We ran PET-OMAD-S (machine-learned potential) on monoclinic PtAu3In2 [C2/m] (remark: doubtful: it relaxed to a cell whose proportions differ from the given one's by over 8%) and found that its cell volume V is 447.2 Å³ and its number of atoms in the cell is 24.

When tetragonal LaSi2NbO8 [I-4m2] is calculated with MACE-MPA-0+D3(BJ) (machine-learned potential), the unit cell volume (Z = 2) is 288.7 Å³.

We ran r²SCAN+rVV10 on monoclinic Sc4Se4TeS [C2/m] and found that its cell volume (20 atoms) is 493.5 Å³.

We ran PET-OMAD-S (machine-learned potential) on luzonite-type AlGa3As4 and found that its unit cell volume (8 atoms) is 182.3 Å³.

We ran r²SCAN+U on Rb2CuFeCl6 [Fm-3m] and found that its conventional cell volume (40 atoms) is 961.2 Å³.

We ran r2SCAN meta-GGA on tetragonal Sr4InP [P4/mmm] and found that its volume of the conventional unit cell is 229.4 Å³ and its number of atoms in the cell is 6.

When orthorhombic FePd3 [Pmmm] is calculated with MEAM (force field), the unit cell volume (4 atoms) is 57.02 Å³ and the volume per atom is 14.26 Å³.

When D0a TiCu3 is calculated with HSE12, the unit-cell volume is 102.9 Å³ and the number of atoms in the cell is 8.

When GaAlNAs [Pmm2] is calculated with r2SCAN meta-GGA, the unit cell volume (4 atoms) is 64.24 Å³.

We ran PET-MAD-S 1.6 (machine-learned potential) on tetragonal Hf3ZrO8 [P-4m2] and found that its unit cell volume is 133.8 Å³ and its number of atoms in the cell is 12.

When tetragonal CdCo2AsP [I4mm] is calculated with MACE-MPA-0 (machine-learned potential), the conventional cell volume (Z = 2) is 148.0 Å³.

When orthorhombic BaPbSi2O6 [Cmcm] is calculated with r²SCAN+rVV10, the cell volume V is 616.0 Å³ and the number of atoms in the cell is 40.

We ran r2SCAN meta-GGA on rhombohedral VFe4AlSi2 [R3m] and found that its unit cell volume (hexagonal axes) is 514.6 Å³, its number of formula units Z is 6 and its volume per atom is 10.72 Å³.

When orthorhombic Ca2LaNbO6 [Pmm2] is calculated with GGA-PBEsol, the unit cell volume is 169.4 Å³, the number of atoms in the cell is 10 and the volume per atom is 16.94 Å³.

We ran LAK on cubic Li3PS4 (lithium orthothiophosphate) [P-43m] and found that its volume of the conventional unit cell (8 atoms) is 212.7 Å³ and its volume per atom is 26.59 Å³.

We ran PBE+D3 on beta′-AgCd and found that its cell volume V (Z = 1) is 37.89 Å³ and its volume per atom is 18.94 Å³.

We ran PBEsol+D3(BJ) on cubic NbOs3 [Pm-3m] and found that its unit cell volume (Z = 1) is 57.56 Å³ and its volume per atom is 14.39 Å³.

When Ag2HgGeTeS3 [Cm] is calculated with HSE06 hybrid DFT, the unit-cell volume is 405.0 Å³ and the number of atoms in the cell is 16.

We ran GGA-PBEsol on NbCu2Ag [P4/mmm] and found that its cell volume V (4 atoms) is 57.22 Å³ and its volume per atom is 14.31 Å³.

We ran GGA-PBEsol on MoPt4Ni3 [I4/mmm] and found that its volume of the unit cell (Z = 2) is 213.4 Å³.

When monoclinic TiNbS2 [P2_1/m] is calculated with r2SCAN meta-GGA, the conventional cell volume is 126.0 Å³ and the number of formula units Z is 2.

We ran DFT-LDA on CdAs2 [I4122] and found that its cell volume (12 atoms) is 289.5 Å³.

We ran r²SCAN+rVV10 on PdSbO4 [Cmmm] and found that its unit-cell volume (12 atoms) is 138.2 Å³.

We ran r2SCAN meta-GGA on cubic Ni21Al2B6 [Fm-3m] and found that its volume of the unit cell is 1111 Å³ and its number of formula units Z is 4.